{"formula": "RbYTe₂", "sg": "R3̄m, no. 166", "xc": "DFT-HSE06", "cell volume V (hexagonal axes, Z = 3) [Å³]": 449.5}
{"formula": "LiRu₉", "sg": "P3̄m1, no. 164", "xc": "DFT-r2SCAN", "unit-cell volume [Å³]": 274.2, "number of formula units Z": 2, "volume per atom [Å³]": 13.71}
{"formula": "CaC2", "sg": "P3121", "xc": "DFT-r2SCAN", "unit cell volume (Z = 3) [Å³]": 147.4}
{"formula": "MnFe3Pt", "sg": "I4mm", "xc": "DFT-r2SCAN", "conventional cell volume (Z = 2) [Å³]": 130.5}
{"formula": "Lu3ScIn4", "sg": "I4/mmm", "xc": "PET-MAD-S 1.6 (machine-learned potential)", "volume of the unit cell [Å³]": 385.6, "number of atoms in the cell": 16, "volume per atom [Å³]": 24.10}
{"formula": "Fe2MnNiB4", "sg": "Pm", "xc": "DFT-PBEsol", "volume of the unit cell (Z = 1) [Å³]": 62.46, "volume per atom [Å³]": 7.808}
{"formula": "LaAgSn", "sg": "P6₃mc, no. 186", "xc": "DFT-PBE", "cell volume (6 atoms) [Å³]": 161.8}
{"formula": "K6B2AsP3", "sg": "P1", "xc": "DFT-PBEsol", "unit cell volume (Z = 1) [Å³]": 343.5}